DFT results

Ba2Rh3PdH in R3m was studied in r²SCAN, where its unit cell volume (hexagonal axes, Z = 3) equals 385.8 Å³.

Cs₄TeSeS₄ in Cm was studied in PBEsol, where its unit cell volume (20 atoms) equals 675.8 Å³.

MgCu$_2$HfTe$_4$ in I$\bar{4}$2m was studied in r²SCAN+D3(BJ), where its unit cell volume equals 469.4 Å³, its number of formula units Z equals 2 and its volume per atom equals 29.34 Å³.

Within PET-OMAD-S (machine-learned potential), La$_5$Sn$_3$ in P6$_3$/mcm (remark: doubtful: it relaxed to a cell whose proportions differ from the given one's by over 8%) is found to have a volume of the conventional unit cell (Z = 2) of 515.7 Å³.

Within PBEsol, Ca$_2$ReRh$_3$ in R$\bar{3}$m is found to have a volume of the conventional unit cell (hexagonal axes, Z = 3) of 317.3 Å³.

ZrTiGe$_2$Si$_2$ in C2 was studied in r²SCAN, where its cell volume V (12 atoms) equals 194.3 Å³ and its volume per atom equals 16.19 Å³.

ZrCu in Cm was studied in r²SCAN, where its cell volume (Z = 8) equals 277.6 Å³.

C$_{14}$H$_{40}$N$_6$O$_{16}$ in P$\bar{1}$ was studied in r²SCAN+rVV10, where its unit-cell volume (Z = 1) equals 607.2 Å³ and its volume per atom equals 7.990 Å³.

Within SevenNet-0 (machine-learned potential), Fe$_5$CoPtNi in P4/mmm is found to have a cell volume of 97.02 Å³ and a number of atoms in the cell of 8.

beta-Si3N4 in P63/m was studied in PBEsol, where its conventional cell volume equals 147.9 Å³ and its number of formula units Z equals 2.

C2Si5 in R3m was studied in GFN1-xTB (tight binding), where its unit-cell volume (hexagonal axes) equals 679.8 Å³, its number of atoms in the cell equals 42 and its volume per atom equals 16.19 Å³.

Gd$_2$OsB$_6$ in Pmma was studied in PBE, where its cell volume V equals 197.5 Å³ and its number of atoms in the cell equals 18.

ZrRuPdIn in F$\bar{4}$3m was studied in r²SCAN, where its volume of the conventional unit cell (Z = 4) equals 276.5 Å³.

delta-yttrium(II) hydride was studied in vdW-DF2, where its unit cell volume equals 147.4 Å³, its number of atoms in the cell equals 12 and its volume per atom equals 12.28 Å³.

PdAgC$_2$ in R$\bar{3}$m was studied in MACE-MPA-0 (machine-learned potential) (remark: doubtful: it relaxed to a cell whose proportions differ from the given one's by over 8%), where its cell volume V (hexagonal axes) equals 164.3 Å³ and its number of atoms in the cell equals 12.

Within r²SCAN, Nd2BiO2 in I4/mmm is found to have a volume of the unit cell (Z = 2) of 224.6 Å³.